DFT results

CuN3 (I41/amd) / r2SCAN+rVV10 / Cu-site V_zz: -7.44 ×10²¹ V/m² / asymmetry parameter of the electric field gradient at Cu: 0.69 / Cu quadrupolar coupling constant C_Q (absolute value): 39.6 MHz / highest Cu NQR frequency: 21.3 MHz
Y3IrPd2Al3 (P-62m) / r2SCAN / Al-site V_zz: -2.13 ×10²¹ V/m² / asymmetry parameter of the electric field gradient at Al: 0.95 / Al quadrupolar coupling constant C_Q (absolute value): 7.55 MHz / highest Al NQR frequency: 2.02 MHz
YCu2GaAl (Imm2) / r2SCAN / Y-site V_zz: 3.98 ×10²¹ V/m² / asymmetry parameter of the electric field gradient at Y: 0.14 / Ga-site V_zz: -1.31 ×10²¹ V/m² / asymmetry parameter of the electric field gradient at Ga: 0.20 / Ga quadrupolar coupling constant C_Q (absolute value): 5.42 MHz / highest Ga NQR frequency: 2.73 MHz
Pd6Au3Zn (P2_1/m) / r2SCAN / Zn-site V_zz: 1.05 ×10²¹ V/m² / asymmetry parameter of the electric field gradient at Zn: 0.76 / Zn quadrupolar coupling constant C_Q (absolute value): 3.11 MHz / highest Zn NQR frequency: 0.856 MHz